DFT results

Formula & Symmetry & Case & Functional & Remark & Result \\
\hline
Pt2CuB2 & I4/mmm & - & r2SCAN & - & magnitude of e²qQ/h at the B site 0.906 MHz; highest zero-field quadrupole resonance frequency of the B nuclei 0.453 MHz \\
Gd2Ge2O7 & P1 & 155Gd Mössbauer spectrum & r2SCAN & - & average isomer shift relative to the SmPd3 source 0.56 mm/s \\
monoclinic SrY2Ni4Ga2 & C2/m & - & r2SCAN & - & average volume per atom 18.6 Å³/atom \\
tetragonal FeVSbO6 & P42nm & - & r2SCAN+U & - & Fe spin moment magnitude (with SOC) 4.00 μ_B; V spin moment magnitude (with SOC) 0.82 μ_B \\
Zn4P6ON12 & I-43m & Pm on Zn's site & r2SCAN with HSE06 band edges & further charges may be stable & ZPL for capture of a valence-band hole (initial charge state 0) 3.89 eV; Franck–Condon relaxation energy on hole trapping by the 0 charge state 1.26 eV; mean energy of the phonons coupled to hole capture by a centre of charge 0 52 meV; lower-bound estimate of the Huang–Rhys parameter S for hole trapping in charge state 0 24.2; classical barrier for nonradiative hole capture in charge state 0 1.38 eV; emission peak energy for radiative hole capture in charge state 0 2.63 eV \\
orthorhombic CaCu6Sn6 & Immm & - & r2SCAN & - & theoretical VBM–CBM gap 0.00 eV \\
rhombohedral In3Al2P2Sb3 & R3m & - & PBEsol & - & minimum optical phonon frequency ω_min at the Γ point (imaginary modes negative) 25.67 cm-1 \\
monoclinic In2Zr2TiS6 & C2/m & - & r2SCAN & - & density of states at the Fermi energy 0.23 per eV per atom \\
tetragonal Ni5Ga2Al & I4/mmm & - & r2SCAN & - & ⟨q_Bader⟩(Ni) -0.51 e; ⟨q_Bader⟩(Ga) 0.32 e; ⟨q_Bader⟩(Al) 1.91 e \\
orthorhombic TlF & Pbcm & - & r2SCAN+rVV10 & - & vibrational free energy at 50 K 20 meV per atom; vibrational free energy at 100 K 12 meV per atom; vibrational free energy at 200 K -18 meV per atom; vibrational free energy at 298 K -60 meV per atom; vibrational free energy at 600 K -231 meV per atom; vibrational free energy at 1000 K -518 meV per atom \\
Sb(0001) (R-3m) with a V2AlC(0001) (P63/mmc) overlayer & - & - & r2SCAN+rVV10 & - & work of separation 2.05 J m⁻²; minimum atom–atom distance between film and substrate 2.54 Å; work function difference (V2AlC minus Sb) 0.64 eV \\
PbReO4I & Pmn21 & - & r2SCAN & - & ⟨q_Bader⟩(Pb) 1.37 e; ⟨q_Bader⟩(Re) 2.95 e; ⟨q_Bader⟩(O) -0.95 e; ⟨q_Bader⟩(I) -0.52 e \\
monoclinic Be(HCO3)2 & C2/c & (100) facet & r2SCAN+rVV10 & - & depth of the conduction band minimum below the vacuum level in semilocal DFT 1.73 eV; surface semilocal ionization energy 8.14 eV \\
chalcopyrite CuBSe2 & - & - & r2SCAN & - & highest polar LO phonon frequency 595 cm-1 \\
Mg2Ta2VO8 & C2/c & - & r2SCAN+U & - & r.m.s. amplitude of vibration of magnesium parallel to the a axis at 298 K 0.087 Å; rms vibrational amplitude of Mg in the b direction at 298 K 0.071 Å; √⟨u_c²⟩ of Mg at 298 K 0.070 Å; r.m.s. amplitude of vibration of tantalum parallel to the a axis at 298 K 0.061 Å; rms vibrational amplitude of Ta in the b direction at 298 K 0.061 Å; √⟨u_c²⟩ of Ta at 298 K 0.058 Å \\
LiTlZnBr4 & P21/m & - & r2SCAN+rVV10 & - & distance between the nearest zinc and bromine atoms 2.37 Å; distance between the nearest lithium and bromine atoms 2.53 Å; distance between the nearest thallium and bromine atoms 3.32 Å \\